Calculated properties

According to r²SCAN+rVV10, AgInSnS4 (space group Imma) has a unit-cell volume of 625.2 Å³, a number of formula units Z of 4 and a volume per atom of 22.33 Å³.
According to PET-MAD-S 1.6 (machine-learned potential), SrGe4Se5 (space group Immm) has a volume of the conventional unit cell of 488.3 Å³, a number of atoms in the cell of 20 and a volume per atom of 24.41 Å³.
According to r²SCAN, Ti5Al3N (space group P63/mcm) has a unit cell volume of 269.3 Å³ and a number of atoms in the cell of 18.
At the GGA-PBEsol level, BaCo2CN (space group Fmmm) shows a unit cell volume of 663.2 Å³ and a number of formula units Z of 8.